Crystal	Symmetry	System	Functional	Result
Ti$_3$CBi	Cmcm	-	r2SCAN	ε″ (interband, 0.5 eV) 66; ε″ (interband, 0.75 eV) 39; ε″ (interband, 1 eV) 29; ε″ (interband, 1.25 eV) 25; ε″ (interband, 1.5 eV) 21; ε″ (interband, 2 eV) 16
(01-12)-oriented rhombohedral NdAu3Al7 surface	R-3c, #167	terminated by Au over Al	r2SCAN	work function φ 3.97 eV
Nb3CuN	Cmcm	-	r2SCAN	absolute value of eQV_zz/h at the nitrogen nucleus 0.536 MHz; highest nuclear quadrupole resonance frequency of nitrogen 0.453 MHz
Cs3RbPb5Po(CO3)4F4	R3m	-	r2SCAN	ρ$_{calc}$ 5.83 g/cm³; energy relative to competing phases 14 meV per atom; cohesive energy E$_c$ 4.69 eV per atom; electronic density of states at the Fermi level N(E$_F$) 0.00 per eV per atom